Simulation summary

Q: What does r²SCAN give for tetragonal CaYSi4 in I-4m2?
A: The cell volume is 239.9 Å³ and the number of formula units Z is 2.

Q: What does MACE-MPA-0+D3(BJ) (machine-learned potential) give for monoclinic LaYO3 (lanthanum yttrium oxide) in C2/m?
A: The unit cell volume (20 atoms) is 297.0 Å³ and the volume per atom is 14.85 Å³.

Q: What does r²SCAN give for orthorhombic TaRuB in Pbam?
A: The unit-cell volume is 434.2 Å³, the number of formula units Z is 12 and the volume per atom is 12.06 Å³.

Task: estimate the GGA-PBEsol result for NaAgCl2 in P4/mmm.
Answer: volume of the unit cell (Z = 1) 83.20 Å³

Task: estimate the r²SCAN result for orthorhombic MgSiPSb in I212121.
Answer: unit-cell volume (Z = 4) 401.1 Å³

Task: estimate the r²SCAN result for orthorhombic Ag14ZnGe in Amm2.
Answer: unit cell volume (Z = 2) 548.2 Å³

Task: estimate the r²SCAN result for rhombohedral PrMg2Ni8Pd in R-3m.
Answer: cell volume (hexagonal axes) 499.0 Å³ and number of atoms in the cell 36

Task: estimate the GGA-PBEsol result for Zr6PdSe2 in P-62m.
Answer: cell volume V 175.3 Å³ and number of formula units Z 1

Task: estimate the GGA-PBEsol result for orthorhombic EuH2 (europium(II) hydride) in Pnma.
Answer: volume of the unit cell (12 atoms) 148.5 Å³ and volume per atom 12.38 Å³

Task: estimate the r²SCAN result for Mo6Co7 mu phase.
Answer: unit-cell volume (hexagonal axes, Z = 3) 500.4 Å³ and volume per atom 12.83 Å³

Q: What does r²SCAN give for monoclinic Hf3O4H4 in C2/m?
A: The conventional cell volume is 191.8 Å³ and the number of atoms in the cell is 22.

Task: estimate the r²SCAN+U result for tetragonal Rb8Mn4F19 in P4mm.
Answer: volume of the unit cell (31 atoms) 586.8 Å³

Q: What does r²SCAN give for orthorhombic ScZr2Ru in Immm?
A: The volume of the conventional unit cell is 162.9 Å³ and the number of formula units Z is 2.

Q: What does GGA-PBE give for cubic TiBr2 (titanium dibromide) in Fm-3m?
A: The volume of the unit cell (Z = 4) is 296.2 Å³.

Q: What does MACE-MPA-0 (machine-learned potential) give for rhombohedral Cr2Ir2C in R-3m?
A: The volume of the conventional unit cell (hexagonal axes, Z = 3) is 174.5 Å³ and the volume per atom is 11.63 Å³.

Q: What does AM05+SOC give for cubic NaSrIrH6 in F-43m?
A: The unit cell volume (Z = 4) is 411.4 Å³.

Q: What does r²SCAN give for hexagonal AlB2 (aluminum diboride) in P6/mmm?
A: The cell volume V is 25.39 Å³ and the number of atoms in the cell is 3.

Q: What does GGA-PBEsol give for tetragonal LiBPbO4 in I-4?
A: The unit-cell volume is 163.6 Å³, the number of atoms in the cell is 14 and the volume per atom is 11.69 Å³.

Task: estimate the r²SCAN result for BiHfTaO6 in Pc.
Answer: unit-cell volume (Z = 2) 234.4 Å³

Q: What does MACE-MPA-0 (machine-learned potential) give for monoclinic Hf2WVO8 in C2/m?
A: The unit-cell volume (Z = 2) is 294.8 Å³.

Task: estimate the AM05 result for cubic TiPdZnAl in F-43m.
Answer: unit cell volume (16 atoms) 233.8 Å³

Q: What does r²SCAN give for orthorhombic Mn6Co5Ge in Pmmm?
A: The unit-cell volume (12 atoms) is 143.6 Å³ and the volume per atom is 11.97 Å³.

Task: estimate the GGA-PBE result for orthorhombic CaBi2 in Cmcm.
Answer: unit cell volume 377.5 Å³ and number of atoms in the cell 12

Task: estimate the GGA-PBEsol result for Ti6O in P-31m.
Answer: unit cell volume 103.7 Å³ and number of atoms in the cell 7

Q: What does GGA-PBE give for cubic EuMg in Pm-3m?
A: The unit-cell volume is 64.32 Å³ and the number of formula units Z is 1.

Q: What does r²SCAN give for orthorhombic CsScO2 in Pna21?
A: The volume of the conventional unit cell (Z = 4) is 336.5 Å³.

Task: estimate the PBE+D3(BJ) result for cubic Ga4PN3 in P-43m.
Answer: volume of the conventional unit cell 109.2 Å³ and number of atoms in the cell 8

Q: What does PET-OMat-S (machine-learned potential) give for tetragonal Mn3Fe4 in I4/mmm?
A: The unit-cell volume (Z = 2) is 157.4 Å³.

Task: estimate the PET-OMat-S (machine-learned potential) result for monoclinic CaIn4As2 in C2/m.
Answer: cell volume V (14 atoms) 368.6 Å³ and volume per atom 26.33 Å³

Q: What does r²SCAN+U give for monoclinic Ni4Al2Ti9O25 in P21/m?
A: The cell volume is 888.0 Å³, the number of atoms in the cell is 80 and the volume per atom is 11.10 Å³.

Q: What does r²SCAN+rVV10 give for rhombohedral Li2Ca2MgSn2Te6 in R3m?
A: The volume of the conventional unit cell (hexagonal axes) is 1126 Å³ and the number of atoms in the cell is 39.

Task: estimate the EAM (force field) result for Al2Cu in P-3m1 (remark: doubtful: it relaxed to a cell whose proportions differ from the given one's by over 8%).
Answer: conventional cell volume (3 atoms) 45.46 Å³